Computed values

Q: What does HSE06 give for Cu2Ga2W3MoO16 (space group P1, #1)?
A: The unit cell volume (24 atoms) is 553.2 Å³.

Q: What does HSE06 give for SnNi5 (space group P-62m, #189) (remark: doubtful: the cell isn't fully relaxed)?
A: The unit cell volume is 75.56 Å³, the number of formula units Z is 1 and the volume per atom is 12.59 Å³.

Q: What does r²SCAN give for LiB (space group P6_3/mmc, #194)?
A: The conventional cell volume (Z = 2) is 43.11 Å³ and the volume per atom is 10.78 Å³.

Q: What does r²SCAN give for Ag2CdCl4 (space group C2/m, #12)?
A: The volume of the unit cell (Z = 2) is 340.8 Å³.

Q: What does LDA give for BaCaHf2O6 (space group P4/mmm, #123)?
A: The unit cell volume is 136.0 Å³ and the number of formula units Z is 1.

Task: estimate the PBE+D3(BJ) result for BaAgAs (space group P6_3/mmc, #194).
Answer: cell volume 161.8 Å³ and number of atoms in the cell 6

Task: estimate the r²SCAN result for La3ScSe4O4 (space group C2, #5).
Answer: unit cell volume (Z = 2) 472.2 Å³ and volume per atom 19.68 Å³

Q: What does r²SCAN+rVV10 give for GdLuCu2Se4 (space group P2_1/m, #11)?
A: The unit cell volume (Z = 2) is 364.8 Å³ and the volume per atom is 22.80 Å³.

Q: What does PBEsol give for BaAuGe (space group P-6m2)?
A: The cell volume V (Z = 1) is 81.81 Å³.

Q: What does PBEsol give for Cu6SbAsSe8 (space group Amm2, #38)?
A: The cell volume (Z = 2) is 697.7 Å³.

Task: estimate the HSE06+D3 result for HgF (space group I4/mmm, #139).
Answer: volume of the conventional unit cell 153.5 Å³ and number of atoms in the cell 8

Task: estimate the r²SCAN result for Ba2NiCu3Si2 (space group P3m1, #156).
Answer: conventional cell volume 166.6 Å³, number of formula units Z 1 and volume per atom 20.83 Å³

Task: estimate the PBEsol result for Ba2HfS2Te2 (space group I4/mmm, #139).
Answer: unit-cell volume 422.7 Å³, number of formula units Z 2 and volume per atom 30.20 Å³

Q: What does HSE06+D3 give for wurtzite AlAs?
A: The volume of the unit cell is 88.56 Å³ and the number of atoms in the cell is 4.

Task: estimate the MACE-MPA-0 (machine-learned potential) result for Sr3Ru2O5Br2 (space group I4/mmm).
Answer: cell volume (Z = 2) 424.3 Å³

Task: estimate the r²SCAN result for Re5OsC2 (space group P-3m1, #164).
Answer: unit-cell volume 98.24 Å³ and number of formula units Z 1

Q: What does r²SCAN give for Mg6Pd2Pt (space group P-3m1, #164)?
A: The unit cell volume is 157.5 Å³ and the number of atoms in the cell is 9.

Task: estimate the HSE06 result for LaBiCu2O2Te2 (space group P4mm, #99).
Answer: cell volume V (8 atoms) 160.4 Å³ and volume per atom 20.04 Å³

Q: What does vdW-DF3-opt2 give for Sn4Ge2S3Te3 (space group P2/m, #10)?
A: The volume of the conventional unit cell is 324.2 Å³ and the number of atoms in the cell is 12.

Q: What does r²SCANh give for MgCdSTe (space group P3m1, #156)?
A: The cell volume is 115.9 Å³ and the number of atoms in the cell is 4.

Task: estimate the PBE result for anti-Th3P4-type La4Sb3.
Answer: cell volume (28 atoms) 915.8 Å³ and volume per atom 32.71 Å³

Q: What does BEEF-vdW give for BaCdO2 (space group P3_121, #152)?
A: The cell volume V (Z = 3) is 248.5 Å³ and the volume per atom is 20.70 Å³.

Task: estimate the SevenNet-l3i5 (machine-learned potential) result for Cr3Si-type Nb3Rh.
Answer: volume of the conventional unit cell (Z = 2) 139.7 Å³ and volume per atom 17.46 Å³

Q: What does r²SCAN+rVV10 give for Bi2Zn2Mn3In4Te8 (space group C2, #5)?
A: The unit cell volume (38 atoms) is 1251 Å³.